Simulation summary

[HSE] rhombohedral Sc2AuAgO4 (No. 166): computed energy gap = 2.61 eV
[r²SCAN] monoclinic PtRhCr (No. 12): minimum Cr–Rh interatomic distance = 2.62 Å, minimum Cr–Pt interatomic distance = 2.65 Å
[HSE] tetragonal Ag2BaSb2 (110) (No. 129), film thickness 4.8 Å: vacuum work function = 3.99 eV
[MACE-MPA-0+D3(BJ) (machine-learned potential)] trigonal SrNa2Se2 (No. 164), -2% equibiaxial strain in (11-20): average volume per atom = 26.3 Å^3/atom
[r²SCAN] tetragonal RhNi2CaB (No. 123): colour parameter L* = 81, a* (CIELAB colour) = 2, color parameter b* = 7, C* (CIELAB color) = 7
[r²SCAN+U] MnHfO4 (P2/c), at 600 K: median mean free path of heat carriers = 2.0 nm, median vg of heat-carrying phonons = 2.5 km/s, κ-weighted median phonon relaxation time = 0.98 ps
[r²SCAN] tetragonal Pd2Mg4Ca (No. 136): bare Drude plasma energy = 5.59 eV, smallest eigenvalue of the unscreened plasma frequency tensor = 5.32 eV, energy of the lowest plasmon mode = 10.24 eV, plasmonic figure of merit −ε′/ε″ at 633 nm = 1.5, percentage of solar radiation absorbed by an opaque slab = 24 %, T_vis of a 10 nm film = 39 %
[r²SCAN+rVV10] K2NiF4-type Ca2SiO4 (I4/mmm), Co substituting for Si, 1 in 5: M_tot per cell = 5 Bohr magnetons, largest atomic spin magnetic moment = 3.155 Bohr magnetons
[r²SCAN] TiO2 (I41/amd), Ge migration by the interstitial mechanism, anatase, charge +4: ΔEm for 3D migration = 1.33 eV
[r²SCAN] monoclinic PuSc2Li3Se6 (No. 12): m*h,b = 49 m_0
[TM] tetragonal Li2BaTe2 (No. 139): heat of formation = -1.37 eV/atom
[r²SCAN] monoclinic Pt6IrFe3 (No. 11): magnetic moment per atom = 1.30 Bohr magnetons per atom